[PBE0] Cs6PbF8 (R-3): unit cell volume (hexagonal axes, 45 atoms) = 1166 Å³
[LDA] cubic SnTi3 (Pm-3n, no. 223): unit cell volume (Z = 2) = 133.8 Å³
[GGA-PBE] trigonal Fe4Cs4O7F2 (P-3, no. 147): unit cell volume = 372.5 Å³, number of formula units Z = 1
[SevenNet-l3i5+D3(BJ) (machine-learned potential)] trigonal MoSTe (P-3m1, no. 164): unit cell volume = 125.2 Å³, number of atoms in the cell = 6
[r²SCAN+D3(BJ)] monoclinic Ga4TeSeS2 (Cm, no. 8): unit cell volume = 399.0 Å³, number of formula units Z = 2, volume per atom = 24.94 Å³
[r²SCAN+D3(BJ)] monoclinic Al8Se7S (Pm, no. 6): unit cell volume = 391.3 Å³, number of formula units Z = 1
[r²SCAN] Cd4TeSe3 (I-42m): unit cell volume = 484.6 Å³, number of atoms in the cell = 16
[r²SCAN] rhombohedral In4ZnSb4S (R3m, no. 160): unit cell volume (hexagonal axes) = 972.4 Å³, number of atoms in the cell = 30
[r²SCAN] rhombohedral Li5PCl2 (R-3m, no. 166): unit cell volume (hexagonal axes, Z = 3) = 434.6 Å³, volume per atom = 18.11 Å³
[r²SCAN] trigonal W7Ti2 (P-3m1, no. 164): unit cell volume = 142.8 Å³, number of atoms in the cell = 9
[r²SCAN] hexagonal Hf3SrN4 (P63/mmc, no. 194): unit cell volume (Z = 2) = 204.6 Å³, volume per atom = 12.79 Å³
[r²SCAN] monoclinic Ga4In7Sr3 (C2/m, no. 12): unit cell volume (Z = 2) = 719.3 Å³
[r²SCAN] tetragonal SnZn2SiAs4 (I-4, no. 82): unit cell volume (16 atoms) = 373.1 Å³, volume per atom = 23.32 Å³
[HSE06+D3(BJ)] monoclinic W4TeS7 (Pm, no. 6): unit cell volume = 217.4 Å³, number of atoms in the cell = 12
[GGA-PBEsol] HfV2Te4 (Cm): unit cell volume (14 atoms) = 333.6 Å³, volume per atom = 23.83 Å³
[r²SCAN] cubic IrNb6Li (Pm-3, no. 200): unit cell volume (8 atoms) = 136.0 Å³, volume per atom = 17.00 Å³
[EAM (force field)] Mo6Ag (Fmmm): unit cell volume = 447.4 Å³, number of atoms in the cell = 28
[PET-OMat-S (machine-learned potential)] cubic Co2TaMg (Fm-3m, no. 225): unit cell volume (Z = 4) = 218.4 Å³
[HSEsol] tetragonal bismuthyl bromide: unit cell volume (Z = 2) = 125.6 Å³, volume per atom = 20.93 Å³
[r²SCAN+rVV10] 2H-tungsten(IV) sulfide (P63/mmc, no. 194): unit cell volume = 108.7 Å³, number of atoms in the cell = 6
[GGA-PBEsol] tetragonal Hf2SrSnO6 (P4/mmm, no. 123): unit cell volume (Z = 1) = 137.1 Å³
[PET-MAD-S 1.6 (machine-learned potential)] ZrS2 (I41/amd): unit cell volume (Z = 4) = 287.5 Å³, volume per atom = 23.96 Å³
[revTPSS] trigonal lithium hexafluorogermanate (P-31m, no. 162): unit cell volume (9 atoms) = 89.19 Å³
[LDA] RbKPo (I-4m2): unit cell volume (6 atoms) = 288.6 Å³